crystal  symmetry  functional  remark  result
BiPdPr4Se3  Amm2, no. 38  r2SCAN+rVV10  -  cell volume V 492.3 Å³; number of atoms in the cell 18; volume per atom 27.35 Å³
andradite (Ca3Fe2O12Si3)  -  HSE06 hybrid DFT  -  cell volume V 1758 Å³; number of formula units Z 8
KO5V2  C2/m, no. 12  r2SCAN meta-GGA  -  cell volume V 484.5 Å³; number of atoms in the cell 32
Cr3Hf2ZrN6  Amm2  PET-OMat-S (machine-learned potential)  -  cell volume V 254.6 Å³; number of formula units Z 2
B2SeSn4Te  P-6m2, no. 187  HSE12  -  cell volume V (8 atoms) 162.6 Å³
Gd2Pt2In  Pbam  PBE+U  -  cell volume V 469.6 Å³; number of formula units Z 4
BiClI2  C2/m, no. 12  r2SCAN+rVV10  -  cell volume V 630.9 Å³; number of atoms in the cell 16; volume per atom 39.43 Å³
K2S6Sn3  C2/m, no. 12  r2SCAN+rVV10  -  cell volume V 579.5 Å³; number of formula units Z 2
Lu3PSe2  P-3m1, no. 164  r2SCAN meta-GGA  -  cell volume V (Z = 1) 130.5 Å³; volume per atom 21.75 Å³
Cu2InMn6  Immm, no. 71  r2SCAN meta-GGA  not the ground state; doubtful  cell volume V 212.6 Å³; number of formula units Z 2; volume per atom 11.81 Å³
MgSc3B8  P6/mmm  DFT (PBEsol)  -  cell volume V (12 atoms) 117.1 Å³
cubic Nb3Sn  -  r2SCAN meta-GGA  -  cell volume V (Z = 2) 149.3 Å³; volume per atom 18.66 Å³
Co2SbVO6  Cmcm  PBE+U  -  cell volume V 550.4 Å³; number of atoms in the cell 40
TlTa2O4F3  I4/mcm  r2SCAN+rVV10  -  cell volume V 609.6 Å³; number of atoms in the cell 40; volume per atom 15.24 Å³
TaTe4  P4/mcc, no. 124  r2SCAN+rVV10  -  cell volume V (Z = 2) 294.4 Å³; volume per atom 29.44 Å³
ScC3Bi4  P3m1  r2SCAN+rVV10  -  cell volume V (16 atoms) 374.7 Å³; volume per atom 23.42 Å³